Calculated properties

Ca₃MgIn₂ in Cmmm | DFT-r2SCAN | interband ε2 (0.5 eV): 32 | interband ε2 (0.75 eV): 8.6 | interband ε2 (1 eV): 10 | interband ε2 (1.25 eV): 11 | interband ε2 (1.5 eV): 12 | interband ε2 (2 eV): 15
CaSc3Pd8 in R3m | DFT-r2SCAN | interband ε2 (0.5 eV): 96 | interband ε2 (0.75 eV): 54 | interband ε2 (1 eV): 38 | interband ε2 (1.25 eV): 34 | interband ε2 (1.5 eV): 26 | interband ε2 (2 eV): 23
Sc3PdZn8 in R3m | DFT-r2SCAN | interband ε2 (3 eV): 12 | interband ε2 (5 eV): 13
Y₅AuZn₄ in P4/mmm | DFT-r2SCAN | interband ε2 (0.5 eV): 34 | interband ε2 (0.75 eV): 27 | interband ε2 (1 eV): 20 | interband ε2 (1.25 eV): 19 | interband ε2 (1.5 eV): 20 | interband ε2 (2 eV): 15
dimolybdenum nitride (Mo₂N) in Pmmn | DFT-r2SCAN | interband ε2 (3 eV): 25 | interband ε2 (5 eV): 15
Ba₂IrO₃ in Immm | DFT-r2SCAN | interband ε2 (0.5 eV): 0.33 | interband ε2 (0.75 eV): 0.08 | interband ε2 (1 eV): 0.28 | interband ε2 (1.25 eV): 0.54 | interband ε2 (1.5 eV): 0.67 | interband ε2 (2 eV): 1.5
LaPdAgSi₂ in I-4m2 | DFT-r2SCAN | interband ε2 (3 eV): 10 | interband ε2 (5 eV): 8.3
Ni3Te2 in C2/m | r2SCAN+rVV10 | interband ε2 (0.5 eV): 47 | interband ε2 (0.75 eV): 42 | interband ε2 (1 eV): 31 | interband ε2 (1.25 eV): 17 | interband ε2 (1.5 eV): 7.6 | interband ε2 (2 eV): 10
La₂YTe₄ in Imma | r2SCAN+rVV10 | interband ε2 (0.5 eV): 0.72 | interband ε2 (0.75 eV): 0.33 | interband ε2 (1 eV): 0.37 | interband ε2 (1.25 eV): 0.81 | interband ε2 (1.5 eV): 1.1 | interband ε2 (2 eV): 2.5
SrCa₂Al₆ in P6/mmm | DFT-r2SCAN | interband ε2 (3 eV): 14 | interband ε2 (5 eV): 4.1
Cu₄ScS₄ in I-42m | DFT-r2SCAN | interband ε2 (0.5 eV): 5.6 | interband ε2 (0.75 eV): 3.1 | interband ε2 (1 eV): 2.2 | interband ε2 (1.25 eV): 1.5 | interband ε2 (1.5 eV): 0.76 | interband ε2 (2 eV): 0.78
HfZr₂Rh in Cmcm | DFT-r2SCAN | interband ε2 (3 eV): 16 | interband ε2 (5 eV): 10
Ir₂GeSi in P2₁/m | DFT-r2SCAN | interband ε2 (3 eV): 15 | interband ε2 (5 eV): 13
SrMg₂Cu₉ in P6₃/mmc | DFT-r2SCAN | interband ε2 (0.5 eV): 135 | interband ε2 (0.75 eV): 88 | interband ε2 (1 eV): 44 | interband ε2 (1.25 eV): 23 | interband ε2 (1.5 eV): 14 | interband ε2 (2 eV): 9.5
Y₃Cu₂Ag₃ in P-62m | DFT-r2SCAN | interband ε2 (0.5 eV): 106 | interband ε2 (0.75 eV): 60 | interband ε2 (1 eV): 40 | interband ε2 (1.25 eV): 24 | interband ε2 (1.5 eV): 12 | interband ε2 (2 eV): 11
RbOsIrP₂ in I-4m2 | DFT-r2SCAN | interband ε2 (0.5 eV): 4.5 | interband ε2 (0.75 eV): 1.3 | interband ε2 (1 eV): 2.6 | interband ε2 (1.25 eV): 4.2 | interband ε2 (1.5 eV): 5.1 | interband ε2 (2 eV): 10
ScPd₆Bi in P4/mmm | DFT-r2SCAN | interband ε2 (0.5 eV): 40 | interband ε2 (0.75 eV): 36 | interband ε2 (1 eV): 41 | interband ε2 (1.25 eV): 31 | interband ε2 (1.5 eV): 32 | interband ε2 (2 eV): 28
CaLa₃Ga₄ in P4/mmm | DFT-r2SCAN | interband ε2 (0.5 eV): 22 | interband ε2 (0.75 eV): 23 | interband ε2 (1 eV): 30 | interband ε2 (1.25 eV): 40 | interband ε2 (1.5 eV): 35 | interband ε2 (2 eV): 30
Eu₃InO in Pm-3m | r2SCAN+rVV10 | interband ε2 (0.5 eV): 38 | interband ε2 (0.75 eV): 17 | interband ε2 (1 eV): 12 | interband ε2 (1.25 eV): 10 | interband ε2 (1.5 eV): 11 | interband ε2 (2 eV): 13
Pd₃Ag₈ in C2/m | DFT-r2SCAN | interband ε2 (3 eV): 7.8 | interband ε2 (5 eV): 3.9
Sc₅FeCu₄ in P4/mmm | DFT-r2SCAN | interband ε2 (3 eV): 8.7 | interband ε2 (5 eV): 7.7
Pd₅Au₂Ga in I4/mmm | DFT-r2SCAN | interband ε2 (0.5 eV): 59 | interband ε2 (0.75 eV): 87 | interband ε2 (1 eV): 71 | interband ε2 (1.25 eV): 40 | interband ε2 (1.5 eV): 31 | interband ε2 (2 eV): 19
Hf₄InAlC₂ in P-3m1 | DFT-r2SCAN | interband ε2 (3 eV): 14 | interband ε2 (5 eV): 9.1
CaYAu4Zn2 in P4/mmm | DFT-r2SCAN | interband ε2 (0.5 eV): 101 | interband ε2 (0.75 eV): 55 | interband ε2 (1 eV): 42 | interband ε2 (1.25 eV): 27 | interband ε2 (1.5 eV): 14 | interband ε2 (2 eV): 6.5
Nb5AlSn2 in I4/mcm | DFT-r2SCAN | interband ε2 (3 eV): 16 | interband ε2 (5 eV): 7.8
La₂Cu₃AlGe₄ in P-4m2 | DFT-r2SCAN | interband ε2 (0.5 eV): 48 | interband ε2 (0.75 eV): 34 | interband ε2 (1 eV): 28 | interband ε2 (1.25 eV): 27 | interband ε2 (1.5 eV): 24 | interband ε2 (2 eV): 23
Na₃BaYb₂BiSb₂ in Amm2 | r2SCAN+rVV10 | interband ε2 (0.5 eV): 3.9 | interband ε2 (0.75 eV): 4.0 | interband ε2 (1 eV): 4.0 | interband ε2 (1.25 eV): 3.1 | interband ε2 (1.5 eV): 2.0 | interband ε2 (2 eV): 4.9
ScCo₄Zn in F-43m | DFT-r2SCAN | interband ε2 (3 eV): 13 | interband ε2 (5 eV): 9.7
Nb₅GaSn₂ in I4/mcm | DFT-r2SCAN | interband ε2 (0.5 eV): 67 | interband ε2 (0.75 eV): 48 | interband ε2 (1 eV): 36 | interband ε2 (1.25 eV): 30 | interband ε2 (1.5 eV): 28 | interband ε2 (2 eV): 22
BaPt₄Si₁₂ in Im-3 | DFT-r2SCAN | interband ε2 (3 eV): 14 | interband ε2 (5 eV): 8.6
TiVS₄ in C2/m | r2SCAN+rVV10 | interband ε2 (3 eV): 6.0 | interband ε2 (5 eV): 9.9
LaY3Se4 in Pm-3m | r2SCAN+rVV10 | interband ε2 (0.5 eV): 6.3 | interband ε2 (0.75 eV): 2.8 | interband ε2 (1 eV): 2.4 | interband ε2 (1.25 eV): 2.2 | interband ε2 (1.5 eV): 2.0 | interband ε2 (2 eV): 2.0